{"compound": "tetragonal Ga2O6Sr3", "space_group": "I4/mmm, tetragonal", "system": "Sm_Sr, Wyckoff position 2a (0, 0, 0)", "method": "r²SCAN with HSE06 band edges", "remark": "4f levels left out", "transition level above valence band (+1/0) [eV]": 2.83, "transition level below conduction band (+1/0) [eV]": 0.02}
{"compound": "monoclinic N4Na2NpU", "space_group": "P2/m, monoclinic", "method": "DFT (r2SCAN)", "calculated least direct gap [eV]": 0.16, "calculated band gap with spin-orbit coupling [eV]": 0.00}